Compound, Symmetry, Functional, Unit cell volume [Å³], Number of atoms in the cell, Volume per atom [Å³]
Sc₄TaN₅, "C2/m, monoclinic", r²SCAN+rVV10, 220.0, 20, 11.00